First-principles data

| Compound | Symmetry | System | Theory | Result |
|---|---|---|---|---|
| 2L-Ca3Cu2O4Br2 | - | - | r2SCAN+rVV10 | work of separation 0.292 J/m²; shear stiffness 24.4 GPa/nm; gap between the layers' outermost nuclei 2.72 Å |
| cubic Ba2AgAs | Fm-3m | at T = 300 K | r2SCAN+rVV10 | lattice thermal conductivity 1.1 W/(m K); isotopically pure lattice thermal conductivity 1.1 W/(m K); lattice thermal conductivity in 100 nm grains 0.91 W/(m K); lattice thermal diffusivity 0.83 mm²/s; isochoric heat capacity 1.29 MJ/(m³ K); heat capacity weighted anharmonic linewidth percent of frequency 3.2 |